CeFe10Si2 (space group C2/m); r²SCAN; ρ: 7.38 g/cm³; energy relative to competing phases: 31 meV per atom; cohesion energy: 4.78 eV per atom; DOS(E_F): 0.67 per eV per atom
cubic Rb2TlCrF6 (space group No. 225); r²SCAN+U; formation energy from the elements: -2.87 eV per atom
trigonal AgScP2S6 (space group No. 163); r²SCAN+D4; min ω_opt(Γ): 26 1/cm; wavenumber of the highest vibrational mode at the Brillouin zone center with TO–LO splitting: 601 1/cm; lowest principal value of static ε_r: 5.29
orthorhombic Co2Ni2BeB4 (space group No. 71); PBEsol, Reuss's bound at 300 K; bulk modulus in the Reuss approximation at room temperature calculated with the PBEsol functional: 214.9 GPa
NaCl-type barium telluride; GGA-PBEsol; m_e*: 0.35 mₑ
trigonal AlBP2 (space group No. 156); GGA-PBEsol; shear modulus (VRH average): 72.07 GPa; polycrystalline Young's modulus (Hill): 177.0 GPa; elastic tensor component C11: 201.5 GPa; elastic tensor component C12: 48.90 GPa; elastic tensor component C13: 46.52 GPa
zinc-blende beryllium selenide; PET-OMAD-S (machine-learned potential); shear modulus (VRH average): 51.27 GPa; polycrystalline Young's modulus (Hill): 125.5 GPa; elastic tensor component C11: 124.0 GPa; elastic tensor component C12: 51.68 GPa; elastic tensor component C44: 64.75 GPa; Voigt-Reuss-Hill Poisson ratio ν_VRH: 0.224
cubic TiRu (space group No. 221), on the lattice of TiCo; GGA-PBE; mean NN distance: 2.580 Å; average distance from the Ru site to its 8 nearest neighbors: 2.580 Å